First-principles data

La₂AgPb (Fm3̄m, cubic) | revTPSS | calculated energy gap: 0.00 eV
La₂YScO₆ (P6̄m2, hexagonal), -1% axial strain in the [0001] direction | DFT-r2SCAN | calculated energy gap: 2.10 eV
HfZn₃ (I4/mmm, tetragonal) | DFT-r2SCAN | calculated energy gap: 0.00 eV
CuRh₃O₆ (Cmmm, orthorhombic) | r2SCAN+U | calculated energy gap: 0.00 eV
CaCr₂Se₄ (Fd3̄m, cubic) | DFT-HSE06 | calculated energy gap: 1.76 eV
NbFe2Te3 (P21/m) | DFT-HSE06 | calculated energy gap: 0.00 eV
FeOF (I4₁/a, tetragonal) | DFT-HSE06 | calculated energy gap: 3.67 eV
C₆H₄N₂S₂ (P2₁2₁2₁, orthorhombic) | r2SCAN+rVV10 | calculated energy gap: 2.60 eV
InAl₄N₄Sb (R3m, rhombohedral) | DFT-PBEsol | calculated energy gap: 0.00 eV
Zr3S5Se (R3) | DD-PBE0 | calculated energy gap: 1.45 eV
YOI (P4/nmm, tetragonal) | r2SCAN+rVV10 | calculated energy gap: 3.84 eV
Zr2O(PO4)2 (Cmce) | GW (G0W0@r2SCAN) | calculated energy gap: 7.12 eV
Rb3CeAc2Te6 (C2/m) | r2SCAN+rVV10 | calculated energy gap: 1.08 eV
Hf₃S₄SeTe (P3m1, trigonal) | HSE06+D3(BJ) | calculated energy gap: 0.00 eV
wurtzite ZnO, r2SCAN-optimized structure | DFT-HSE06 | calculated energy gap: 2.51 eV; vs experiment: band gap 3.2 eV (300 K)
SrAg₂CuF₈ (I4̄, tetragonal) | DFT-PBEsol | calculated energy gap: 0.00 eV
Ag₂MgSnS₄ (P4̄2m, tetragonal) | DD-RSH-CAM with spin-orbit coupling | calculated energy gap: 2.14 eV
Ta₂Nb₂CN (P3̄m1, trigonal) | DFT-r2SCAN | calculated energy gap: 0.00 eV
PdSb (Cmcm, orthorhombic) | DFT (LDA) | calculated energy gap: 0.00 eV; vs experiment: PdSb (B8_1, P63/mmc): band gap 0 eV (a metal, no gap)
ZnTiF6 (Fm-3m), at 16 GPa | evGW0@r2SCAN | calculated energy gap: 10.08 eV
SrNiF₆ (R3̄m, rhombohedral), under biaxial strain of -4.5% in the (112̄0) plane, other dimensions fixed | PBE0 | calculated energy gap: 4.53 eV
FrGdZnSe₃ (Cmcm, orthorhombic) | DFT-HSE06 | calculated energy gap: 3.00 eV
corderoite (Hg₃S₂Cl₂) | GW (G0W0@HSE06) | calculated energy gap: 3.90 eV; vs experiment: band gap 2.56 eV (indirect)
Ti₁₁B₁₈C₂ (Immm, orthorhombic) | DFT-r2SCAN | calculated energy gap: 0.00 eV